When Sr2Ca2Ru4SiGe3 (space group I4mm) (+2.4% biaxial strain in the (001) plane) is calculated with r2SCAN, the a is 6.277 angstrom, the c-axis lattice parameter is 13.53 angstrom, the volumetric mass density is 5.643 g/cm³, the nearest-neighbor distance averaged over all atoms is 2.656 angstrom, the shortest Ca–neighbor distance in the first coordination shell is 2.987 angstrom and the longest Ca–X distance (X = first-shell neighbor) is 3.558 angstrom. We ran r2SCAN on Ba₄B₂O₆BrCl (space group P3m1) and found that its a is 5.511 angstrom, its c-axis lattice parameter is 10.92 angstrom, its volumetric mass density is 4.520 g/cm³ and its nearest-neighbor distance averaged over all atoms is 2.038 angstrom. We ran r2SCAN on chalcopyrite copper aluminum disulfide (+3% uniaxial deformation along [001]) and found that its a is 5.234 angstrom, its c-axis lattice parameter is 10.79 angstrom, its volumetric mass density is 3.474 g/cm³, its nearest-neighbor distance averaged over all atoms is 2.281 angstrom, its shortest Cu–neighbor distance in the first coordination shell is 2.310 angstrom and its longest Cu–X distance (X = first-shell neighbor) is 2.310 angstrom. When unstrained CuAlS2 (chalcopyrite, I-42d) is measured, a = 5.323, c = 10.44 Å (298 K) and the density is 3.47 g/cm³. When Hg₂CdMgSe₄ (space group P3m1) is calculated with HSE06, the a is 4.334 angstrom, the c-axis lattice parameter is 28.16 angstrom, the volumetric mass density is 6.190 g/cm³ and the nearest-neighbor distance averaged over all atoms is 2.638 angstrom.